DFT results

P substituting for S (site 3 of 3) in orthorhombic Pb6 S5 Se1 (Pmmm, orthorhombic) (1 in 10) was studied in N12 (remark: doubtful: it includes the strain energy of another functional's geometry), where its substitution energy equals 1.8 eV.

Within PBEsol, Y substituting for Nb in Cr3Si-type Nb3Pt (1 in 24) is found to have a substitution energy of 0.7 eV.

Within HSE06, In substituting for Al (next to 12 Al) in Cu2Al5 (R-3m) (1 in 35) is found to have a substitution energy of 0.8 eV.

Within PET-OMat-S (machine-learned potential), Rh substituting for Ir in IrAs3 (Im-3) (1 in 8) is found to have a substitution energy of -0.1 eV.

Zr substituting for Nb (site 2 of 2) in rhombohedral tantalum niobium titanium carbide (Ta2Nb2TiC5) (R3m, rhombohedral) (1 in 8) was studied in HSE06, where its substitution energy equals -0.5 eV.

Within MS0, Na substituting for Ca in Ca2PtAu (Fm-3m) (1 in 16) (remark: doubtful: it includes the strain energy of another functional's geometry) is found to have a substitution energy of 1.2 eV.

Within r2SCAN+rVV10, Se substituting for Pb (site 1 of 2) in Pb3O4 (Pbam) (1 in 12) is found to have a substitution energy of 1.6 eV.

Se substituting for Te in monoclinic cesium aluminum telluride (CsAlTe2) (C2/c, monoclinic) (1 in 24) was studied in PBEsol, where its substitution energy equals -0.7 eV.

Within vdW-DF-cx, Zr substituting for Hf (11-fold site) in hexagonal hafnium germanide (Hf2Ge) (P-62m, hexagonal) (1 in 18) (remark: doubtful: it includes the strain energy of another functional's geometry) is found to have a substitution energy of -0.3 eV.

Within PET-OMAD-S (machine-learned potential), Cd substituting for Ga (site 3 of 3) in rhombohedral As4 Ga7 P3 (R3, rhombohedral) (1 in 14) is found to have a substitution energy of 1.1 eV.

Vanadium substituting for La in hexagonal La2O3 (P-3m1, trigonal) (1 in 18) was studied in r²SCAN, where its substitution energy equals 3.6 eV.

P substituting for As (site 1 of 3) in triclinic indium gallium aluminum arsenide (In3Ga2AlAs6) (P1, triclinic) (1 in 18) was studied in r2SCAN+D4+SOC (remark: doubtful: it includes the strain energy of another functional's geometry), where its substitution energy equals 0.0 eV.

Within r2SCAN+rVV10, Co substituting for In in spinel CdIn2O4 (1 in 8) is found to have a substitution energy of 1.9 eV.

Al substituting for Hg (next to 1 Cl and 1 P) in monoclinic Cl2 Hg2 P1 (C2/m, monoclinic) (1 in 12) was studied in r²SCAN, where its substitution energy equals -1.8 eV.

In substituting for Mg in cubic rubidium magnesium manganese fluoride (Rb2MgMnF6) (Fm-3m, cubic) (1 in 4) was studied in r²SCAN (remark: doubtful), where its substitution energy equals 5.6 eV.

Within r2SCAN+D3(BJ), In substituting for Sn in cubic cesium tin mercury bromide (Cs2SnHgBr6) (Fm-3m, cubic) (1 in 4) (remark: doubtful: the k-mesh, or the interpolation on it, may be too coarse) is found to have a substitution energy of -0.7 eV.